Simulation summary

According to HSE06, NaBaAs (sodium barium arsenide) (P-62m) has a calculated minimum direct band gap of 1.39 eV.